Simulation summary

Crystal, Symmetry, Theory, Unit-cell volume [Å³], Number of formula units Z
RuOs3O8 (ruthenium osmium oxide), Immm, r²SCAN, 254.6, 2